r²SCAN predicts that SrMg11Al in C2/m, monoclinic has a mean atomic volume of 24 Å³ per atom.